DFT results

| compound | space group | functional | specific heat at constant volume at 298 K [kJ/(kg K)] |
|---|---|---|---|
| Cs2WO4 (caesium tungstate) | #62 | r²SCAN | 0.278 |
| CsLi2(OH)3 | #11 | r²SCAN | 0.752 |
| C2HK5N4 | #130 | r2SCAN+rVV10 | 0.818 |
| Na2Gd2MgSi4O12F2 | P21/c | r²SCAN | 0.553 |
| BaZnO2 | P3121 | r²SCAN | 0.368 |
| ordered BaTe0.75Se0.25 | #65 | r2SCAN+rVV10 | 0.194 |
| AgC2N2H4S | #2 | r2SCAN+rVV10 | 0.628 |
| LaZn2PN4 | #121 | r²SCAN | 0.403 |